Computed values

| compound | symmetry | functional | result |
|---|---|---|---|
| γ-Ni31Si12 | - | r2SCAN+rVV10 | unit cell volume (Z = 1) 454.5 Å³ |
| Pd9Al16 | Fm-3m | r²SCAN | volume of the unit cell 1663 Å³; number of formula units Z 4 |
| Co3Ni | P4/mmm | vdW-DF-cx | cell volume 41.96 Å³; number of atoms in the cell 4 |
| SrCd3Al2 | P6/mmm | HSE06 | volume of the unit cell 143.3 Å³; number of atoms in the cell 6; volume per atom 23.89 Å³ |
| CsVBr6 | F-43m | LDA | conventional cell volume (32 atoms) 957.0 Å³ |
| Pr3GaC | Pm-3m | PBE | volume of the conventional unit cell (Z = 1) 122.1 Å³ |
| ordered InTe0.5Se0.25S0.25 | R3m | vdW-DF-C09 | volume of the conventional unit cell (hexagonal axes) 754.5 Å³; number of atoms in the cell 24 |
| RbKMgGeO4 | I-4 | PBEsol | unit-cell volume 258.0 Å³; number of formula units Z 2 |
| eta-Hf4Ni2O | - | r²SCAN | cell volume V 1747 Å³; number of formula units Z 16 |
| ordered Hf2.875Ti0.125O3N2 | Pmm2 | r2SCANh | unit-cell volume 882.6 Å³; number of atoms in the cell 64 |
| Ru2Si | Pnma | r2SCAN+D3(BJ) | unit cell volume (12 atoms) 153.9 Å³; volume per atom 12.82 Å³ |
| RbLiS | P4/nmm | r2SCAN+rVV10 | cell volume (6 atoms) 138.2 Å³; volume per atom 23.04 Å³ |
| Ag2TiS2Te | Cmc21 | PBEsol | volume of the unit cell (24 atoms) 579.6 Å³ |
| MnO2 | Fd-3m | r²SCAN | unit cell volume (48 atoms) 514.6 Å³ |
| bismuth vanadium tetraoxide (BiVO4) | C2 | r²SCAN | unit-cell volume 183.8 Å³; number of atoms in the cell 12 |
| SrMgS2 | P4/mmm | r²SCAN | volume of the unit cell 93.07 Å³; number of formula units Z 1; volume per atom 23.27 Å³ |